DFT results

When PdAuIn2 (P4/mmm) (at 10 GPa) is calculated with GGA-PBEsol, the frequency of the lowest Γ-point optical mode (negative values denote imaginary frequencies) is 76.96 cm^-1. When Mo1 Ti8 (I4/mmm) is calculated with GGA-PBEsol, the frequency of the lowest Γ-point optical mode (negative values denote imaginary frequencies) is -89.08 cm^-1.